Simulation summary

tetragonal CsMg$_{4}$Sb$_{2}$P (space group P4/mmm) / r2SCAN+rVV10 / magnetic moment per formula unit 0.00 μB
V3Mn2Co (space group P4/mmm) / DFT-LDA / magnetic moment per formula unit 1.46 μB
SmIr (space group Pm-3m) / DFT (PBE) (remark: 4f moments left out) / magnetic moment per formula unit 0.00 μB
ZrI2 (space group P63/mmc) / r2SCAN+D4 / magnetic moment per formula unit 0.00 μB
trigonal KWOsO$_{6}$ (space group P312) / DFT-LDA (remark: another spin order may be lower) / magnetic moment per formula unit 2.51 μB
monoclinic Rb$_{2}$(NO$_{2}$)Br (space group C2) / DFT (r2SCAN) / magnetic moment per formula unit 0.00 μB
tetragonal CoMnO$_{2}$ (space group I$\bar{4}$2d) / r2SCAN+U / magnetic moment per formula unit 2.0 μB
Co3RuGeSi3 (space group R3) / hybrid DFT (HSE06) (remark: another spin order may be lower) / magnetic moment per formula unit 3.00 μB
cubic Ta$_{2}$MnFe (space group Fm$\bar{3}$m) / r2SCAN+rVV10 (remark: other calculations of this phase find no net moment) / magnetic moment per formula unit 1.04 μB
tetragonal Ni$_{7}$Al (space group I4/mmm) / GAM / magnetic moment per formula unit 2.91 μB
tetragonal MnRu$_{2}$In$_{3}$ (space group P4/mmm) / MS1 (remark: another spin order may be lower) / magnetic moment per formula unit 3.61 μB
L12 Fe$_{3}$Pd / DFT (r2SCAN) / magnetic moment per formula unit 9.17 μB
trigonal Mn$_{2}$RuC$_{6}$N$_{6}$ (space group P$\bar{3}$1m) / DFT (r2SCAN) / magnetic moment per formula unit 0.00 μB
monoclinic Ba$_{2}$GeO$_{3}$ (space group P2$_{1}$/c) / DFT (r2SCAN) / magnetic moment per formula unit 0.00 μB
tetragonal TlCdClF$_{2}$ (space group P4mm) / rev-vdW-DF2 / magnetic moment per formula unit 0.00 μB
cubic La$_{2}$TiMnS$_{6}$ (space group Fm$\bar{3}$m) / hybrid DFT (HSE06) (remark: another spin order may be lower) / magnetic moment per formula unit 4.76 μB
double perovskite Ba$_{2}$ZnOsO$_{6}$ / DFT (PBEsol) / magnetic moment per formula unit 2.01 μB
monoclinic CuHgO$_{2}$ (space group C2/m) / DFT (r2SCAN) (remark: other calculations of this phase find no net moment) / magnetic moment per formula unit 1.00 μB
ilmenite-type MnSnO$_{3}$ / r2SCAN+U / magnetic moment per formula unit 0.00 μB
InAsSe3 (space group C2/m) / r2SCAN+rVV10 / magnetic moment per formula unit 0.00 μB
trigonal Ti$_{4}$Hg$_{2}$C$_{3}$ (space group P$\bar{3}$m1) / DFT (r2SCAN) / magnetic moment per formula unit 0.00 μB
ε-Co$_{3}$N / DFT (PBEsol) (remark: other calculations of this phase find no net moment) / magnetic moment per formula unit 2.48 μB
monoclinic MnFe$_{3}$Co$_{2}$ (space group Pm) / optB88-vdW (remark: another spin order may be lower) / magnetic moment per formula unit 12.56 μB
cubic TiFe$_{3}$Co$_{4}$ (space group Im$\bar{3}$m) / DFT (r2SCAN) / magnetic moment per formula unit 14.68 μB